Calculated properties

Crystal; Space group; Functional; Volume of the conventional unit cell (10 atoms) [Å³]; Volume per atom [Å³]
AlInS3; #11; r²SCAN+rVV10; 219.5; 21.95